1. LuV6Si6 in P6/mmm: DFT-PBE unit cell volume 188.8 Å³, number of formula units Z 1
2. In4GaP3Sb2 in Imm2: DFT-r2SCAN unit cell volume (20 atoms) 561.5 Å³, volume per atom 28.07 Å³
3. WMoCuAl5 in P4/mmm: PET-OMat-S (machine-learned potential) unit cell volume 118.2 Å³, number of formula units Z 1
4. LaPt2Si in Cmcm: DFT-r2SCAN unit cell volume (16 atoms) 319.8 Å³
5. HfMoSi in Pnma: DFT-PBE unit cell volume (12 atoms) 199.5 Å³
6. MgSnCSe in Pmm2: DFT-PBEsol unit cell volume (4 atoms) 82.60 Å³
7. Hf2Pd3Pt3 in Fmmm: DFT-PBEsol unit cell volume 500.7 Å³, number of atoms in the cell 32
8. CaScSi in I4/mmm: DFT-r2SCAN unit cell volume (Z = 4) 292.3 Å³